compound; symmetry; theory; remark; result
AgAlGeSe4; I-4; r²SCAN and r²SCAN+rVV10; signs depend on the cell's orientation; "r41^ion -1.47 pm/V; r63^ion -0.71 pm/V; r51^ion 0.46 pm/V; r13^ion 0.16 pm/V"
TiNb(PO4)3; R3c; r2SCAN; signs depend on the cell's orientation; "r51^ion 0.30 pm/V; r13^ion 0.29 pm/V; r22^ion 0.32 pm/V; r33^ion -0.19 pm/V"
Na6Pb3P4S16; R3m; r2SCAN; signs depend on the cell's orientation; "r33^ion 6.98 pm/V; r22^ion 3.46 pm/V; r13^ion 3.19 pm/V; r51^ion 1.95 pm/V"
Cu2Ga2Te3S; C2; r²SCAN and r²SCAN+rVV10; signs depend on the cell's orientation; "r43^ion -0.47 pm/V; r63^ion -0.54 pm/V; r32^ion -0.17 pm/V; r41^ion -0.32 pm/V; r52^ion -0.27 pm/V; r12^ion 0.48 pm/V"
CuInGeS4; I-4; r2SCAN; signs depend on the cell's orientation; "r51^ion -0.01 pm/V; r13^ion 0.27 pm/V; r41^ion -1.41 pm/V; r63^ion -1.09 pm/V"
CuGaSnSe4; I-4; r²SCAN and r²SCAN+rVV10; signs depend on the cell's orientation; "r41^ion 0.83 pm/V; r63^ion -0.05 pm/V; r51^ion -0.20 pm/V; r13^ion 0.12 pm/V"
GaAlP2; P-4m2; r2SCAN; signs depend on the cell's orientation; "r13^ion -0.45 pm/V; r51^ion -0.53 pm/V"
8H-ZnS; P63mc; r2SCAN; signs depend on the cell's orientation; "r33^ion -0.51 pm/V; r13^ion 0.27 pm/V; r51^ion 0.27 pm/V"
Ca2MgWN4; Pmn21; r2SCAN; signs depend on the cell's orientation; "r33^ion 0.67 pm/V; r13^ion -0.40 pm/V; r23^ion -0.37 pm/V; r51^ion -0.15 pm/V; r42^ion 0.03 pm/V"
Sr3Ga3NbSi2O14; P321; r2SCAN; signs depend on the cell's orientation; "r11^ion -0.04 pm/V; r41^ion 0.17 pm/V"
Sb6O5F8; P1; r²SCAN and r²SCAN+rVV10; signs depend on the cell's orientation; "r51^ion -9.68 pm/V; r33^ion -5.18 pm/V; r11^ion -5.04 pm/V; r42^ion -2.05 pm/V; r61^ion -2.55 pm/V; r23^ion -1.81 pm/V"
In4AsP3; Amm2; r²SCAN and r²SCAN+rVV10; signs depend on the cell's orientation; "r42^ion 1.00 pm/V; r23^ion 1.00 pm/V; r51^ion -1.01 pm/V; r13^ion -1.02 pm/V; r33^ion -0.01 pm/V"